{"formula": "InLa", "sg": "Cmcm", "xc": "DFT (r2SCAN)", "unit-cell volume (8 atoms) [Å³]": 266.6}
{"formula": "CoGa3", "sg": "P42/mnm", "xc": "PET-OMATPES (a learned potential that was trained on r²SCAN), at its own relaxed structure and not DFT's", "unit cell volume [Å³]": 245.0, "number of atoms in the cell": 16}
{"formula": "CrW₂NbN₂", "sg": "P4mm", "xc": "DFT-PBEsol", "conventional cell volume (Z = 1) [Å³]": 68.07}
{"formula": "ZrNF", "sg": "R-3m", "xc": "DFT (r2SCAN)", "unit cell volume (hexagonal axes) [Å³]": 212.0, "number of atoms in the cell": 18}
{"formula": "TaSbO4", "sg": "P21/c", "xc": "DFT (r2SCAN)", "unit cell volume (Z = 4) [Å³]": 344.9}
{"formula": "Sr3CrN3", "sg": "P63/m", "xc": "DFT-PBEsol", "conventional cell volume [Å³]": 264.9, "number of formula units Z": 2}
{"formula": "Rh7Ni2Zn3C3", "sg": "Pmma", "xc": "DFT-PBE", "conventional cell volume (30 atoms) [Å³]": 363.9}
{"formula": "Pd₂CaAs₂P₂", "sg": "Immm", "xc": "hybrid DFT (HSE06)", "unit cell volume (14 atoms) [Å³]": 289.6, "volume per atom [Å³]": 20.69}
{"formula": "TiPbO₃", "sg": "R3m", "xc": "DFT-PBEsol", "unit-cell volume (hexagonal axes, 15 atoms) [Å³]": 184.7}
{"formula": "AuPdSr", "sg": "C2/m", "xc": "DFT (r2SCAN)", "conventional cell volume [Å³]": 281.0, "number of atoms in the cell": 12, "volume per atom [Å³]": 23.42}
{"formula": "Ni₄P₂O₉", "sg": "Pnma", "xc": "MACE-MPA-0 (machine-learned potential)", "conventional cell volume (Z = 4) [Å³]": 709.5, "volume per atom [Å³]": 11.82}
{"formula": "Zr₂ScN₃", "sg": "Immm", "xc": "DFT (r2SCAN)", "volume of the conventional unit cell [Å³]": 141.7, "number of formula units Z": 2}
{"formula": "NbGaBa₂O₆", "sg": "P4/mmm", "xc": "DFT (r2SCAN)", "volume of the unit cell [Å³]": 132.8, "number of formula units Z": 1}
{"formula": "RuNi", "sg": "Pmm2", "xc": "DFT-PBEsol", "unit cell volume [Å³]": 71.68, "number of formula units Z": 3}
{"formula": "Hg₅S₄Te", "sg": "I-4m2", "xc": "DFT-PBEsol", "unit cell volume [Å³]": 543.6, "number of formula units Z": 2}
{"formula": "Mg₃LaSb₅Se₆S₆", "sg": "Cm", "xc": "DFT (r2SCAN)", "unit cell volume [Å³]": 1154, "number of atoms in the cell": 42}
{"formula": "Ir₂LuGe₂", "sg": "P4/nmm", "xc": "DFT (r2SCAN)", "volume of the conventional unit cell [Å³]": 174.3, "number of formula units Z": 2, "volume per atom [Å³]": 17.43}
{"formula": "Ba2WO3F4", "sg": "Cc", "xc": "r²SCAN+rVV10", "conventional cell volume [Å³]": 616.8, "number of atoms in the cell": 40}
{"formula": "Al₂Ti₅Mg", "sg": "Cmmm", "xc": "DFT (r2SCAN)", "unit cell volume (Z = 2) [Å³]": 272.5}
{"formula": "Hf3Zr4Pb", "sg": "Pmm2", "xc": "MACE-MPA-0 (machine-learned potential)", "unit cell volume [Å³]": 185.2, "number of atoms in the cell": 8}
{"formula": "Rh₃Sc", "sg": "P6₃/mmc", "xc": "DFT (r2SCAN)", "volume of the conventional unit cell (8 atoms) [Å³]": 119.0}
{"formula": "9R-MnBaO₃", "sg": "R-3m", "xc": "r²SCAN+U", "conventional cell volume (hexagonal axes) [Å³]": 584.1, "number of formula units Z": 9}
{"formula": "Al₂Ru₃B₂", "sg": "Cmmm", "xc": "DFT (r2SCAN)", "unit-cell volume [Å³]": 155.7, "number of formula units Z": 2, "volume per atom [Å³]": 11.12}
{"formula": "NiEr₂As₂", "sg": "P6₃/mmc", "xc": "DFT (r2SCAN)", "conventional cell volume [Å³]": 199.1, "number of atoms in the cell": 10, "volume per atom [Å³]": 19.91}